With GW (G₀W₀@r²SCAN), we obtain for Sr3MoO6 (space group C2/m) a theoretical band gap E_g of 3.92 eV.

Calculations on La₃MoS₆ (space group P2₁/m) with HSE06+D3 yield a theoretical band gap E_g of 1.20 eV.